First-principles data

| Formula | Symmetry | Functional | Result |
|---|---|---|---|
| WNi3Rh | P21/m | r²SCAN | reflectivity for light of wavelength 450 nm 64 %; reflectivity for light of wavelength 550 nm 62 %; reflectivity for light of wavelength 633 nm 61 %; reflectivity for light of wavelength 650 nm 61 % |
| V3O2F5 | Immm | r2SCAN+U | energy above hull (E_hull) 115 meV/atom; ρ 2.95 g/cm³ |
| K3MnCrO8 | R3m | r²SCAN | average on-site IFC (K) 38 N/m; average on-site IFC (Mn) 1137 N/m; average on-site IFC (Cr) 1003 N/m; average on-site IFC (O) 270 N/m |
| film of HgCdTe₂(001) [zincblende (100)] on SrHBr(001) | - | r2SCAN+rVV10 | W_sep 0.17 J/m2; closest atomic contact across the interface 3.41 Å; interface dipole potential 0.04 eV |
| Hf2InN | P63/mmc | r²SCAN | C11 288 GPa; C12 73.7 GPa; C13 108 GPa; C33 249 GPa; C44 101 GPa |
| triclinic Ag₂CuF₈Y | P1̄ | r²SCAN | volume 13.5 Å³ per atom |
| tetragonal Ag₂AuGeTe₄ | I4̄2m | r2SCAN+rVV10 | color coordinate L* 56; CIELAB red-green coordinate a* 2; CIE 1976 b* coordinate -8; CIELAB chroma C* 8 |
| orthorhombic Cu₇Pt₂ | Immm | MACE-MPA-0 (machine-learned potential) | bulk modulus B0 154 GPa |
| monoclinic FInO₃Te | P2₁/c | r2SCAN+rVV10 | In 5s electron count per atom (filled states) 0.5; VBM-referenced center of mass of the occupied In 5s partial DOS -5.24 eV; In 5p electron count per atom (filled states) 0.7; VBM-referenced center of mass of the occupied In 5p partial DOS -3.64 eV; Te 5s electron count per atom (filled states) 1.4; VBM-referenced center of mass of the occupied Te 5s partial DOS -7.94 eV |
| orthorhombic Ir₄Si₄Sr₃ | Immm | r²SCAN | formation energy from the elements -0.80 eV/atom |
| Nd2Re3B6 | C2/c | r²SCAN | unscreened free-carrier plasma energy ħω_p 2.30 eV; minimum principal-axis bare plasma energy ħω_p,min 1.86 eV; lowest plasmon energy ħω_pl 18.77 eV; solar absorptance at zero transmittance 50 %; visible light transmittance of a 10 nm film 23 %; bandwidth of hyperbolic dispersion 0.00 eV |
| tetragonal Nd₂O₂OsP₂Ru | P4̄m2 | r²SCAN | Fermi-level density of states g(EF) in the presence of SOC 0.20 per eV per atom |